Within r2SCAN, triclinic Re2Sb4O13 (No. 2) is found to have a non-SOC r2SCAN band gap of 2.96 eV.

Within r²SCAN+rVV10 with HSE06 band edges, the cubic NiAl (110)/orthorhombic LaScO3 (100) contact (remark: this method failed a lab check: a barrier's change between two metals on one substrate) is found to have a Schottky barrier to the conduction band of 2.30 eV and a Schottky barrier to the valence band of 3.54 eV.

Within r²SCAN+rVV10, a CuAu (101) coating on TiO2-terminated BaTiO3 (001) is found to have an interfacial distance of 2.24 Å.

Valence-band holes in tetragonal magnesium zinc fluoride MgZn2F6 (No. 136) was studied in HSE06+SOC, where its 300 K Seebeck coefficient when doped to 1e+18 carriers per cubic centimeter equals 771 uV/K, its 300 K Seebeck coefficient when doped to 1e+19 carriers per cubic centimeter equals 573 uV/K, its 300 K Seebeck coefficient when doped to 1e+20 carriers per cubic centimeter equals 374 uV/K and its 300 K Seebeck coefficient when doped to 1e+21 carriers per cubic centimeter equals 176 uV/K.

Within r2SCAN, tetragonal Co-Zn-Al compound Co2ZnAl3 (No. 123) is found to have an unscreened free-carrier plasma energy ħω_p of 3.91 eV, a lowest principal unscreened plasma frequency of 2.20 eV, a position of the lowest plasmon resonance of 18.64 eV, a negative of the ratio of the real to the imaginary part of the permittivity at 633 nm of 0.08, a percentage of solar radiation absorbed by an opaque slab of 40 % and a luminous transmittance T_lum for a 10 nm thin film of 22 %.

Within r2SCAN, tetragonal hafnium nickel phosphide Hf4Ni3P8 (No. 115) is found to have a hafnium 5d density of states at the Fermi energy per eV per hafnium atom of 0.23, a nickel 3d density of states at the Fermi energy per eV per nickel atom of 0.38 and a phosphorus 3p density of states at the Fermi energy per eV per phosphorus atom of 0.20.

Within r2SCAN, monoclinic Pd-Zn compound Pd2Zn13 (No. 12) is found to have a palladium 4d density of states at the Fermi energy per eV per palladium atom of 0.13 and a zinc 3d density of states at the Fermi energy per eV per zinc atom of 0.005.

NiPu2O8 (C2/m) was studied in r2SCAN, where its NN Pu–O separation equals 1.85 Å and its NN Ni–O separation equals 1.94 Å.

orthorhombic holmium tantalum oxide Ho3TaO7 (No. 20) was studied in r2SCAN, where its wavenumber of the most intense Raman band equals 801 cm⁻¹, its percentage share of the strongest Raman line in the spectrum's area equals 23, its absolute Raman efficiency of the dominant peak equals 120 ×10⁻⁹ per cm per sr, its sum of the scattering efficiencies of all Raman lines equals 540 ×10⁻⁹ per cm per sr and its average electronic contribution to the dielectric constant equals 4.21.

Within r2SCAN, hexagonal titanium niobium aluminum carbide TiNbAlC (No. 186) is found to have a real permittivity ε′ at 633 nm of 4.4 and an imaginary relative permittivity (2nk) at 633 nm of 16.

CaCrF6 (R-3) was studied in r2SCAN, where its mass per unit volume equals 2.988 g/cm³ and its average nearest-neighbour interatomic distance equals 1.879 Å.

trigonal lanthanum magnesium arsenide LaMg2As2 (No. 164) was studied in r2SCAN, where its elastic constant C11 equals 116 GPa, its elastic constant C12 equals 39.9 GPa, its elastic constant C13 equals 42.8 GPa, its elastic constant C33 equals 110 GPa, its elastic constant C44 equals 52.1 GPa and its elastic constant C14 equals 9.1 GPa.